KCsLiVTe4 (space group #82) by HSE06 hybrid DFT -> unit cell volume 632.5 Å³, number of atoms in the cell 16
NaHSe (space group I4mm) by vdW-DF2 -> unit cell volume (6 atoms) 139.5 Å³
Mg<sub>6</sub>Se<sub>4</sub>TeS (space group Cm) by r2SCAN meta-GGA -> unit cell volume 642.7 Å³, number of formula units Z 2
Gd<sub>3</sub>Rh<sub>2</sub>In<sub>4</sub> (space group P-62m) by r2SCAN meta-GGA -> unit cell volume 207.1 Å³, number of atoms in the cell 9